Simulation summary

Within DFT-HSE06, La2CoO4 [P42/ncm] is found to have a magnetic moment of 0.00 μB/formula unit.
Within DFT-r2SCAN, monoclinic C5 Ti5 V1 [C2/m] is found to have a magnetic moment of 0.00 μB/formula unit.
trigonal Ba8 Cs1 K3 O10 [P-3m1] was studied in r²SCAN+rVV10, where its magnetic moment equals 0.00 μB/formula unit.
Within DFT-r2SCAN, orthorhombic Co1 Fe2 Sn3 [Cmmm] is found to have a magnetic moment of 6.65 μB/formula unit.
monoclinic Cl4 Cr1 Na2 [C2/c] was studied in r²SCAN+U+rVV10, where its magnetic moment equals 0.00 μB/formula unit.
monoclinic Au2 Ba1 Bi2 [P21/m] was studied in DFT-r2SCAN, where its magnetic moment equals 0.00 μB/formula unit.
tetragonal Cu1 Ru1 Zn2 [P42/mmc] was studied in DFT-r2SCAN (remark: another spin order may be lower), where its magnetic moment equals 0.57 μB/formula unit.
Within WC, orthorhombic Ag1 Co1 In1 Pd1 [Pmmm] (remark: another spin order may be lower) is found to have a magnetic moment of 1.27 μB/formula unit.
Li8Ca3MgF16 [P4/nmm] was studied in DFT-r2SCAN, where its magnetic moment equals 0.00 μB/formula unit.
tetragonal As1 Ge5 Y8 [I-4] was studied in DFT-r2SCAN, where its magnetic moment equals 0.00 μB/formula unit.
orthorhombic Np1 O6 Rb1 Ta1 [Imma] was studied in DFT-r2SCAN, where its magnetic moment equals 0.00 μB/formula unit.
tetragonal Cu4 Ti3 [I4/mmm] was studied in DFT-PBEsol, where its magnetic moment equals 0.35 μB/formula unit.
hexagonal ZnTe (zinc telluride) [P6422] was studied in DFT-r2SCAN, where its magnetic moment equals 0.00 μB/formula unit.
Within r²SCAN+rVV10, monoclinic Cr1 Nb1 Te5 [P21/m] is found to have a magnetic moment of 0.00 μB/formula unit.
Within DFT-r2SCAN, orthorhombic Cs1 Te3 Y1 Zn1 [Cmcm] is found to have a magnetic moment of 0.00 μB/formula unit.
Within DFT-r2SCAN, monoclinic Cd3 Cs1 Sn2 [C2/m] is found to have a magnetic moment of 0.00 μB/formula unit.
tetragonal Gd1 O1 Se2 Te1 [P4/nmm] was studied in LDA+U (remark: another spin order may be lower), where its magnetic moment equals 7.00 μB/formula unit.
Within DFT-r2SCAN, orthorhombic In1 Pd1 Sn1 [Cmce] is found to have a magnetic moment of 0.00 μB/formula unit.
Within DFT-r2SCAN, orthorhombic Co4 Ga3 Mn1 [Fmm2] is found to have a magnetic moment of 0.00 μB/formula unit.
Within r²SCAN+rVV10, Sr3SbBO3 [P63/mmc] is found to have a magnetic moment of 0.00 μB/formula unit.
cubic Pt1 V1 [Pm-3m] was studied in DFT-r2SCAN, where its magnetic moment equals 2.78 μB/formula unit.
Within r²SCAN+rVV10, anti-Ruddlesden–Popper Ca4As2O is found to have a magnetic moment of 0.00 μB/formula unit.
cubic CaP (calcium monophosphide) [Fm-3m] was studied in DFT-r2SCAN (remark: the magnetic order is undecided), where its magnetic moment equals 0.00 μB/formula unit.
ilmenite-type zinc metasilicate was studied in HSE06+D3, where its magnetic moment equals 0.00 μB/formula unit.
Within r²SCAN+rVV10, Mn2Cu5GaAs2 [I4/mmm] is found to have a magnetic moment of 0.00 μB/formula unit.
orthorhombic Fe1 Ge2 Mn3 [Amm2] was studied in DFT-r2SCAN, where its magnetic moment equals 0.00 μB/formula unit.
hexagonal Co1 Cr1 O6 Y2 [P-6m2] was studied in DFT-r2SCAN (remark: another spin order may be lower), where its magnetic moment equals 6.88 μB/formula unit.
filled skutterudite CePt4Ge12 was studied in DFT-r2SCAN, where its magnetic moment equals 0.00 μB/formula unit.
tetragonal B2 Co5 Ta3 [P4/mbm] was studied in DFT-r2SCAN, where its magnetic moment equals 0.00 μB/formula unit.
Within DFT-r2SCAN, orthorhombic B8 C4 Nb3 Ti1 V8 [Cmmm] is found to have a magnetic moment of 0.00 μB/formula unit.
tetragonal Ni3 Rh1 [I4/mmm] was studied in HSEsol (remark: doubtful: the cells may be in different spin or electronic states, so their differences needn't come from the stated change), where its magnetic moment equals 3.82 μB/formula unit.
Within DFT-r2SCAN, trigonal ZnTiN2 (zinc titanium nitride) [P3m1] is found to have a magnetic moment of 0.00 μB/formula unit.